Calculated properties

PET-OMat-S (machine-learned potential) predicts that Co4Fe in R-3m has a conventional cell volume (hexagonal axes) of 165.6 Å³, a number of atoms in the cell of 15 and a volume per atom of 11.04 Å³.
LDA gives hcp copper a cell volume V of 21.72 Å³ and a number of atoms in the cell of 2.
N12 gives InPd8 in I4/mmm a volume of the conventional unit cell (Z = 2) of 274.4 Å³.
r²SCAN+rVV10 gives CuK3Cs2As2 in P6_3/mmc a cell volume V (Z = 2) of 576.3 Å³.
PBE gives Zn2PdAu in Fm-3m a unit cell volume (Z = 4) of 244.0 Å³ and a volume per atom of 15.25 Å³.
r²SCAN+rVV10 predicts that Au2VSb in C2/m has a unit cell volume of 308.5 Å³ and a number of atoms in the cell of 16.
r2SCAN gives Sn2Ru in P4/mmm a cell volume of 61.93 Å³, a number of formula units Z of 1 and a volume per atom of 20.64 Å³.
rev-vdW-DF2 predicts that Al6Te2Se3S in P3m1 has a cell volume V (Z = 1) of 317.7 Å³.
r2SCAN gives InAu3Cu in Pmmn a unit-cell volume of 183.7 Å³ and a number of atoms in the cell of 10.
r2SCAN predicts that Ti2NpLiO8 in C2/m has a cell volume of 276.5 Å³, a number of formula units Z of 2 and a volume per atom of 11.52 Å³.
PBE predicts that CdHgSe2 in P3m1 has a volume of the unit cell (4 atoms) of 121.5 Å³ and a volume per atom of 30.36 Å³.
CHGNet 0.3.0 (machine-learned potential) predicts that RhCuO3 in C2/m has a unit cell volume of 227.2 Å³, a number of atoms in the cell of 20 and a volume per atom of 11.36 Å³.
r²SCAN+U gives MnTa2O6 (manganese(II) tantalate) in P4_2/mnm a unit-cell volume (18 atoms) of 212.9 Å³ and a volume per atom of 11.83 Å³.
PET-OMat-S (machine-learned potential) predicts that PtSi (platinum monosilicide) in P6_3/mmc has a cell volume V of 64.31 Å³, a number of atoms in the cell of 4 and a volume per atom of 16.08 Å³.
SevenNet-0 (machine-learned potential) gives InAlN2 in Pm a unit cell volume of 211.6 Å³ and a number of atoms in the cell of 16.
r2SCAN predicts that Ga3InV in R-3m has a unit cell volume (hexagonal axes) of 307.8 Å³ and a number of formula units Z of 3.